First-principles data

r2SCANh predicts that Bi₅Ti₂Ta₁₅Nb₂O₅₄ (space group P1) has a unit cell volume of 999.2 Å³, a number of formula units Z of 1 and a volume per atom of 12.81 Å³. PBEsol predicts that In3TiSn2O6 (space group C2/m) has a cell volume (48 atoms) of 719.9 Å³. PET-MAD-S 1.6+D3(BJ) (machine-learned potential) predicts that POF (space group P21) has a cell volume V of 90.83 Å³, a number of atoms in the cell of 6 and a volume per atom of 15.14 Å³. r2SCAN gives RhAu₂Sn₄ (space group C2/m) a unit cell volume of 315.6 Å³ and a number of atoms in the cell of 14.